DFT results

Within r²SCAN+rVV10, CaYAuTe3 [Pnma, no. 62] is found to have a unit cell volume (Z = 4) of 698.9 Å³.
Within r²SCAN+rVV10, CuBi3 [P-3, no. 147] is found to have a unit cell volume (Z = 6) of 703.9 Å³.
Within PBE0, Ga3AlP2Sb2 [R3m] is found to have a unit cell volume (hexagonal axes, 24 atoms) of 588.6 Å³.
Within r2SCAN meta-GGA, RbHf6N7 [P3m1, no. 156] is found to have a unit cell volume of 357.6 Å³ and a number of atoms in the cell of 28.
GaAl2NP2 [Imm2, no. 44] was studied in PET-OMAD-S (machine-learned potential), where its unit cell volume equals 200.3 Å³ and its number of atoms in the cell equals 12.
Within r²SCAN+rVV10, LaNbSi [P4/nmm, no. 129] is found to have a unit cell volume of 138.5 Å³ and a number of formula units Z of 2.
Li3NbSe4 [Pmn21] was studied in r²SCAN+rVV10, where its unit cell volume equals 398.2 Å³ and its number of formula units Z equals 2.
fcc copper was studied in r2SCAN meta-GGA, where its unit cell volume (4 atoms) equals 45.92 Å³.
InBNP [R3m, no. 160] was studied in DFT (PBE), where its unit cell volume (hexagonal axes) equals 169.9 Å³ and its number of formula units Z equals 3.
Within r²SCAN+rVV10, ordered W0.75Mo0.25BSe2.75S0.25 [P-3m1, no. 164] is found to have a unit cell volume of 756.4 Å³ and a number of atoms in the cell of 40.
Within r2SCAN meta-GGA, HgZn2Se3 [Cmc2_1, no. 36] is found to have a unit cell volume of 594.2 Å³, a number of atoms in the cell of 24 and a volume per atom of 24.76 Å³.
ordered Ba0.5Ca0.5TiO3 [P4mm, no. 99] was studied in PBEsol+U, where its unit cell volume equals 121.7 Å³, its number of atoms in the cell equals 10 and its volume per atom equals 12.17 Å³.
Within HSE06 hybrid DFT, MgCdHgS3 [Imm2] is found to have a unit cell volume of 295.9 Å³ and a number of atoms in the cell of 12.
Au4In3Sn [Pmm2, no. 25] was studied in r2SCAN meta-GGA, where its unit cell volume (8 atoms) equals 169.8 Å³.
Y2C electride [R-3m] was studied in rev-vdW-DF2, where its unit cell volume (hexagonal axes) equals 202.6 Å³ and its number of formula units Z equals 3.
Within r2SCAN meta-GGA, Rb2NaCuS2 [C2/c, no. 15] is found to have a unit cell volume of 704.2 Å³ and a number of atoms in the cell of 24.
Si7C3Ge4 [Imm2, no. 44] was studied in DFT-LDA, where its unit cell volume (Z = 2) equals 429.6 Å³.
Ag2GaBSe4 [I-4, no. 82] was studied in r2SCAN meta-GGA, where its unit cell volume (Z = 2) equals 351.4 Å³ and its volume per atom equals 21.96 Å³.
MgZrV2O6 [P1, no. 1] was studied in r²SCAN+U, where its unit cell volume equals 108.0 Å³ and its number of atoms in the cell equals 10.
ZrSiTe [P4/nmm] was studied in SCAN+rVV10, where its unit cell volume (6 atoms) equals 134.5 Å³.
Within r2SCAN meta-GGA, Ca3As4 [Ibam] is found to have a unit cell volume (28 atoms) of 691.0 Å³.
Within GAM, Ti2RhPt [P4/mmm, no. 123] is found to have a unit cell volume (4 atoms) of 61.64 Å³.
GeO2 (germania) [P2_1/c, no. 14] was studied in DFT (PBEsol), where its unit cell volume (24 atoms) equals 364.3 Å³ and its volume per atom equals 15.18 Å³.
Rb6OSeF2 [R-3, no. 148] was studied in r2SCAN meta-GGA, where its unit cell volume (hexagonal axes, Z = 3) equals 1039 Å³.
IrPt2Al3 [Cmmm, no. 65] was studied in HSE06 hybrid DFT, where its unit cell volume equals 168.7 Å³ and its number of formula units Z equals 2.
fcc Ca [Fm-3m] was studied in DFT (PBEsol), where its unit cell volume (4 atoms) equals 162.5 Å³.
Within HISS, Ag6HgGa [P4/mmm, no. 123] is found to have a unit cell volume of 143.2 Å³ and a number of atoms in the cell of 8.
Within optB86b-vdW, 3R-silver indium oxide is found to have a unit cell volume (hexagonal axes) of 178.9 Å³, a number of atoms in the cell of 12 and a volume per atom of 14.91 Å³.
La3Ru2Si3 [Cmcm, no. 63] was studied in r2SCAN meta-GGA, where its unit cell volume equals 709.1 Å³ and its number of formula units Z equals 4.
Within SG4, Zr4CuGa [I422, no. 97] is found to have a unit cell volume (12 atoms) of 229.1 Å³.
AsSb [C2/m, no. 12] was studied in r²SCAN+D3(BJ), where its unit cell volume equals 207.8 Å³ and its number of atoms in the cell equals 8.
antiperovskite Sc3AlC was studied in DFT (PBE), where its unit cell volume equals 91.87 Å³ and its number of atoms in the cell equals 5.